| Formula | Space group | Method | Remark | Result |
|---|---|---|---|---|
| ScTiB4 | P6/mmm | PBEsol | - | conventional cell volume (6 atoms) 54.36 Å³; volume per atom 9.060 Å³ |
| ordered In0.25Ga0.75Sb | Amm2 | PBE+D3 | - | conventional cell volume (16 atoms) 500.8 Å³ |
| Pb1 Se4 Sn2 Zn1 | Pmmm | PBEsol | - | conventional cell volume 198.2 Å³; number of formula units Z 1; volume per atom 24.78 Å³ |
| InAl3O6 | R3 | PBEsol+D3(BJ) | - | conventional cell volume (hexagonal axes) 281.8 Å³; number of atoms in the cell 30 |
| Nb1 Pt1 Ru2 | Fm-3m | LDA | - | conventional cell volume 235.4 Å³; number of atoms in the cell 16 |
| Ag5 Ni1 | Cmmm | r2SCAN | - | conventional cell volume (Z = 2) 193.2 Å³ |
| Au | Fm-3m | PBEsol | - | conventional cell volume 69.09 Å³; number of atoms in the cell 4 |
| Ca1 Cu4 Sn1 | F-43m | r2SCAN | - | conventional cell volume (Z = 4) 371.3 Å³ |
| Li2 N2 Si1 | P42/nmc | r2SCAN+rVV10 | - | conventional cell volume (10 atoms) 83.20 Å³ |
| ordered Cd0.5Hg0.5S | Cmmm | r2SCAN | doubtful | conventional cell volume 433.7 Å³; number of atoms in the cell 16 |
| Ga3 N8 Nb3 | P-6 | LDA | - | conventional cell volume 196.9 Å³; number of formula units Z 1; volume per atom 14.07 Å³ |
| Fe7 Ni3 Pt4 | Pm | EAM (force field) | - | conventional cell volume 167.3 Å³; number of formula units Z 1 |